Within DFT (r2SCAN), AgGa2VO6 (C2/c) is found to have an electron effective mass m* of 2.90 mₑ.

Within DFT (r2SCAN), YbAgGa$_2$ (Pnma, #62) is found to have a net spin moment of 0.0 μ_B/atom.